DFT results

Sc2Y2As2BiSb (Pm) by DFT-r2SCAN -> unit cell volume (Z = 1) 202.9 Å³